{"formula": "Zr2Mn3Al", "sg": "C2/m", "xc": "r²SCAN", "calculated bandgap energy [eV]": 0.00}
{"formula": "Y3TaCo8", "sg": "R3m", "xc": "r²SCAN", "calculated bandgap energy [eV]": 0.00}
{"formula": "CdGaSbSe", "sg": "R3m", "xc": "GW (G0W0 from r2SCAN)", "calculated bandgap energy [eV]": 1.05}
{"formula": "GaPSe2S2", "sg": "P1", "xc": "r2SCAN+rVV10", "calculated bandgap energy [eV]": 2.05}
{"formula": "Au7Zn2Al", "sg": "P3m1", "xc": "HSE", "calculated bandgap energy [eV]": 0.00}
{"formula": "HfPd8Sn2", "sg": "C2/m", "xc": "r²SCAN", "calculated bandgap energy [eV]": 0.00}
{"formula": "Ca4Au4Sb3As", "sg": "Imm2", "xc": "GGA-PBEsol", "calculated bandgap energy [eV]": 0.00}
{"formula": "Ca4FeGa3O10", "sg": "P2_1/c", "xc": "r2SCAN+U", "calculated bandgap energy [eV]": 2.62}
{"formula": "CaAl2Te4", "sg": "I422", "xc": "LDA", "calculated bandgap energy [eV]": 1.19}
{"formula": "Ba24IrO(BO2)(BO3)7P7", "sg": "Cm", "xc": "HSE", "calculated bandgap energy [eV]": 1.19}
{"formula": "NiP2TeO9", "sg": "Pnma", "xc": "r2SCAN+U", "calculated bandgap energy [eV]": 2.17}
{"formula": "La2Tc2Cl", "sg": "P6_3/mmc", "xc": "r2SCAN+rVV10", "calculated bandgap energy [eV]": 0.00}
{"formula": "Mg3SSe2", "sg": "P3m1", "xc": "HSE12", "calculated bandgap energy [eV]": 4.06}
{"formula": "TlAuBr2Cl2", "sg": "C2/c", "xc": "r2SCAN+rVV10", "calculated bandgap energy [eV]": 1.64}
{"formula": "RbAgI2O6", "sg": "Pm", "xc": "DD-RSH-CAM", "calculated bandgap energy [eV]": 4.45}
{"formula": "LaScN2", "sg": "P3m1", "case": "cell parameters taken from YScN2", "xc": "r²SCAN", "calculated bandgap energy [eV]": 0.00}
{"formula": "Ge2Si2C", "sg": "R3m", "xc": "GGA-PBEsol", "calculated bandgap energy [eV]": 0.00}
{"formula": "rock-salt SrS", "case": "(001) surface, 12.0 Å thick layer", "xc": "AM05", "calculated bandgap energy [eV]": 2.57, "measured": "bulk SrS (rock salt, Fm-3m): band gap 4.3 eV (indirect)"}
{"formula": "SrAl12O19", "sg": "P63mc", "xc": "HSE", "calculated bandgap energy [eV]": 6.54, "measured": "SrAl12O19 (magnetoplumbite, P63/mmc): band gap 7.6 eV (approximate)"}
{"formula": "SrHfxZr1−xO3 (x = 0.5)", "sg": "I4/mcm", "case": "statistically disordered mixed crystal", "xc": "HSE", "remark": "The cell didn't keep the structure that is given, since the atoms of one kind of site moved 0.35 Å together, so its values are those of a distorted form", "calculated bandgap energy [eV]": 5.51}
{"formula": "KBeP", "sg": "P-6m2", "xc": "HSEsol", "calculated bandgap energy [eV]": 1.78}
{"formula": "BaZnTe2O7", "sg": "Ama2", "xc": "GW (G0W0 from r2SCAN)", "calculated bandgap energy [eV]": 4.14}
{"formula": "NaLiAu2Pb2Te4", "sg": "P2", "xc": "r²SCAN", "calculated bandgap energy [eV]": 1.04}
{"formula": "In2AlPSb2", "sg": "P3m1", "xc": "AK13", "calculated bandgap energy [eV]": 0.30}